DFT results

r2SCAN+U shifted to the HSE06 gap predicts that tetragonal CoGaAlO$_4$ (No. 76) has a direct absorption edge (α = 1 μm⁻¹) of 3.96 eV, a theoretical blueshift of the absorption onset from the bandgap of 0.33 eV, a direct absorption edge (α = 10 μm⁻¹) of 5.31 eV, an α$_{dir}$(589 nm) of 0.00 per μm and a photovoltaic efficiency limit of a 0.5 μm film from direct optical transitions of 0.1 %.
r2SCAN+rVV10 predicts that orthorhombic FeSnSe$_3$ (No. 66) has a maximum local magnetic moment of 3.20 μB, a μ$_{0M}$ of 0.00 T, an unsigned degree of spin polarisation at E$_F$ of 0.00 % and an energy by which FM order is favored over the best competing order of -355 meV per magnetic atom.